WFe2B4 (tungsten iron boride) in Immm, #71
functional: r2SCAN with spin-orbit coupling, self-consistent
K (self-consistent r2SCAN+SOC): 0.70 MJ/m³
magnetocrystalline anisotropy energy (MAE) per magnetic atom from self-consistent r²SCAN calculations: 0.128 meV